Calculated properties

According to PBEsol+DMFT, V11Co in Immm (-2.4% uniaxial strain along [001]) has an electronic specific-heat coefficient γ of 39.66 mJ/(mol K²).

At the r²SCAN+rVV10 level, non-crystalline ZrSiLaOxNy (Zr:Si:La = 55:37:8, O:N = 79:21) (remark: a learned potential made the glass) shows a vibrational entropy at 300 K of 2.04 k_B per atom and a zero-point vibrational energy (ZPVE) of 81.3 meV per atom.

According to DFT-r2SCAN, Zr3Ti2In3 in P6_3/mcm, no. 193 has an energy above the hull (EAH) of 16 meV per atom, an atomisation energy per atom of 4.52 eV/atom, an electronic DOS g(EF) of 0.63 per eV per atom, a γ_band of 11.84 mJ/(mol K²) and a D_calc of 6.94 g/cm3.

According to DFT-r2SCAN, Y3CuZn3 in C2/m has an energy above the hull (EAH) of 38 meV per atom, an atomisation energy per atom of 3.29 eV/atom, an electronic DOS g(EF) of 0.60 per eV per atom, a γ_band of 9.94 mJ/(mol K²) and a D_calc of 5.83 g/cm3.

At the DFT-r2SCAN level, BaIr6Ga12 in R-3m, no. 166 shows an energy above the hull (EAH) of 1 meV per atom, an atomisation energy per atom of 4.68 eV/atom, an electronic DOS g(EF) of 0.26 per eV per atom, a γ_band of 11.8 mJ/(mol K²), a D_calc of 10.76 g/cm3 and a formation energy with SOC of -0.519 eV/atom.

According to r²SCAN+rVV10, non-crystalline Ta0.64Ba0.36O1.96 (remark: a learned potential made the glass) has a vibrational entropy at 300 K of 2.89 k_B per atom and a zero-point vibrational energy (ZPVE) of 64.3 meV per atom.

According to DFT-r2SCAN, Mg3Au3Ga8 in Immm has an energy above the hull (EAH) of 99 meV per atom, an atomisation energy per atom of 2.91 eV/atom, an electronic DOS g(EF) of 0.19 per eV per atom, a γ_band of 6.3 mJ/(mol K²), a D_calc of 8.04 g/cm3 and a formation energy with SOC of -0.197 eV/atom.

At the DFT-r2SCAN level, V3MoS6 in P6_322, no. 182 shows an energy above the hull (EAH) of 183 meV per atom, an atomisation energy per atom of 4.76 eV/atom, an electronic DOS g(EF) of 0.03 per eV per atom, a γ_band of 0.7 mJ/(mol K²) and a D_calc of 4.52 g/cm3.

According to r²SCAN+rVV10, non-crystalline Ti0.91Al0.09O1.955 (remark: a learned potential made the glass) has a vibrational entropy at 300 K of 1.98 k_B per atom and a zero-point vibrational energy (ZPVE) of 76.1 meV per atom.

At the PBEsol+DMFT level, V3B4 in Immm, no. 71 shows an electronic specific-heat coefficient γ of 7.875 mJ/(mol K²).

According to DFT-r2SCAN, NpSbS in P4/nmm, no. 129 has an energy above the hull (EAH) of 0.0 meV per atom, an atomisation energy per atom of 4.80 eV/atom, an electronic DOS g(EF) of 0.04 per eV per atom, a γ_band of 0.30 mJ/(mol K²), a D_calc of 8.70 g/cm3 and a formation energy with SOC of -1.443 eV/atom.

At the r²SCAN, harmonic level, Sc3AlC4 in Immm, no. 71 shows an upper-to-lower edge frequency ratio of the lowest phonon band gap (r2SCAN, 1 if no gap) of 1.02, a r2SCAN ZPE of 78.0 meV per atom and a vibrational contribution to the entropy at 298 K using the r²SCAN functional of 116.0 J/(mol K).

According to DFT-r2SCAN, Hf5PdSb3 in P6_3/mcm, no. 193 has an energy above the hull (EAH) of 10 meV per atom, an atomisation energy per atom of 5.45 eV/atom, an electronic DOS g(EF) of 0.58 per eV per atom, a γ_band of 12.33 mJ/(mol K²), a D_calc of 12.27 g/cm3 and a formation energy with SOC of -0.611 eV/atom.

According to DFT-r2SCAN, Sc4C2SbTe in P-6m2, no. 187 has an energy above the hull (EAH) of 15 meV per atom, an atomisation energy per atom of 5.46 eV/atom, an electronic DOS g(EF) of 0.30 per eV per atom, a γ_band of 5.60 mJ/(mol K²), a D_calc of 5.19 g/cm3 and a formation energy with SOC of -0.937 eV/atom.

At the PBEsol+DMFT level, Ni3N in P-6m2 shows an electronic specific-heat coefficient γ of 28.372 mJ/(mol K²).

According to PBEsol+DMFT, TiZrCN in R3m (-1.6% uniaxial strain along [1-100]) has an electronic specific-heat coefficient γ of 3.168 mJ/(mol K²).

According to DFT-r2SCAN, URuH5 in Immm, no. 71 has an energy above the hull (EAH) of 0.0 meV per atom, an atomisation energy per atom of 3.67 eV/atom, an electronic DOS g(EF) of 0.34 per eV per atom, a γ_band of 5.67 mJ/(mol K²), a D_calc of 9.38 g/cm3 and a formation energy with SOC of -0.318 eV/atom.

According to r²SCAN+rVV10, ZnIn2SnSb4 in I-42m, no. 121 has a constant-volume heat capacity at 50 K of 88.0 J/(mol K), a constant-volume heat capacity at 100 K of 150.4 J/(mol K), a constant-volume heat capacity at 200 K of 184.8 J/(mol K), a constant-volume heat capacity at 298 K of 192.8 J/(mol K), a constant-volume heat capacity at 600 K of 197.6 J/(mol K) and a constant-volume heat capacity at 1000 K of 199.2 J/(mol K).

At the PBEsol+DMFT level, TbNi2P2(100) surface in I4/mmm, no. 139 (3.8 Å thick film) shows an electronic specific-heat coefficient γ of 6.040 mJ/(mol K²).

According to PBEsol+DMFT, ZrNi2Ge in P6_3/mmc, no. 194 ((0001)-plane biaxial strain: +1.6%) has an electronic specific-heat coefficient γ of 9.228 mJ/(mol K²).

According to r²SCAN, harmonic, at constant volume, CsTe2O6 in R-3m, no. 166 has a lattice specific heat at 298 K in the harmonic approximation (r2SCAN) of 177.3 J/(mol K).

At the r²SCAN+rVV10 level, SrAg2SnSe2S2 in C2, no. 5 shows a constant-volume heat capacity at 50 K of 92.8 J/(mol K), a constant-volume heat capacity at 100 K of 144.8 J/(mol K), a constant-volume heat capacity at 200 K of 180.0 J/(mol K), a constant-volume heat capacity at 298 K of 189.6 J/(mol K), a constant-volume heat capacity at 600 K of 196.8 J/(mol K) and a constant-volume heat capacity at 1000 K of 198.4 J/(mol K).

According to r²SCAN+rVV10, harmonic, KYGeS3 in Pnma, no. 62 has an upper-to-lower edge frequency ratio of the lowest phonon band gap (r2SCAN, 1 if no gap) of 1, a r2SCAN ZPE of 32.7 meV per atom and a vibrational contribution to the entropy at 298 K using the r²SCAN functional of 198.6 J/(mol K).

According to DFT-r2SCAN, Hf6AlBi2 in P-62m, no. 189 has an energy above the hull (EAH) of 0.0 meV per atom, an atomisation energy per atom of 5.44 eV/atom, an electronic DOS g(EF) of 0.18 per eV per atom, a γ_band of 3.87 mJ/(mol K²), a D_calc of 12.58 g/cm3 and a formation energy with SOC of -0.276 eV/atom.